Computed values

## Rb3ScCl6 (R-3m), without spin polarization
r2SCAN+U results
density: 2.42 g/cm³

## Ba2BC2N2(CN) (P21/m)
DFT-r2SCAN results
density: 3.60 g/cm³
cohesive energy of the solid: 5.74 eV atom⁻¹

## CsCo2O4 (I-4)
DFT-r2SCAN results
maximum on-site magnetic moment: 2.74 Bohr magnetons
saturation magnetisation μ_0M_s: 0.09 T
energy gain of the FM state over the most stable alternative spin configuration: -486 meV per magnetic atom

## NaEuSnF6 (P3)
r2SCAN+rVV10 results
¹¹⁹Sn Mössbauer quadrupole splitting ΔEQ: 0.57 mm/s